{"formula": "sodium cobalt fluoride (Na₂CoF₄)", "sg": "Pbam, No. 55", "xc": "r2SCAN+U", "T_MF [K]": 7.0, "Curie–Weiss temperature [K]": 5.7, "energy width of the spin-wave spectrum [meV]": 2.3, "minimum spin-wave velocity [km s⁻¹]": 0.03}
{"formula": "cesium cadmium oxide (Cs₂Cd₂O₃)", "sg": "P2₁/c, No. 14", "xc": "r2SCAN shifted to the HSE06 gap", "theoretical offset of the absorption onset above the band gap [eV]": 0.08, "photon energy hν at the 10 per micron onset of direct absorption [eV]": 3.23, "α_direct at λ = 589 nm [per μm]": 0.00, "theoretical maximum power conversion efficiency of a 0.5 μm thick solar cell from direct absorption [%]": 18.2}
{"formula": "intermetallic La₈RuIn₃", "sg": "P6₃mc, No. 186", "xc": "DFT-r2SCAN", "average QTAIM charge of La [e]": 0.96, "average QTAIM charge of Ru [e]": -2.16, "average QTAIM charge of In [e]": -1.84}
{"formula": "barium hafnium selenide (BaHfSe₃)", "sg": "C2/c, No. 15", "xc": "r2SCAN+rVV10", "average Bader volume of Ba [Å3]": 28.3, "average Bader volume of Hf [Å3]": 12.9, "average Bader volume of Se [Å3]": 33.3}
{"formula": "BeZnGe₂As₄", "sg": "I4̄2m, No. 121", "xc": "HISS", "theoretical minimum direct band gap [eV]": 1.032}
{"formula": "K₂TeSe₂", "sg": "Cmc2₁, No. 36", "xc": "r2SCAN+rVV10", "magnetization M [μB per atom]": 0.00}
{"formula": "potassium chromium sulfide (K₅Cr₈S₁₆)", "sg": "R3̄m, No. 166", "xc": "DFT-r2SCAN", "bulk elastic modulus [GPa]": 29}
{"formula": "sodium neptunium selenide (Na₄NpSe₅)", "sg": "I4/m, No. 87", "xc": "r2SCAN+rVV10", "average QTAIM charge of Na [e]": 0.85, "average QTAIM charge of Np [e]": 1.86, "average QTAIM charge of Se [e]": -1.05}